Crystal & Symmetry & Functional & Result \\
\hline
PbSi3C2Ge2 & Pmm2, #25 & PET-MAD-S 1.6 (machine-learned potential) & conventional cell volume 145.6 Å³; number of atoms in the cell 8; volume per atom 18.20 Å³ \\
barium lanthanum bismuth fluoride Ba3La8BiF32 & P1, #1 & PBE0 & unit cell volume 651.6 Å³; number of atoms in the cell 44 \\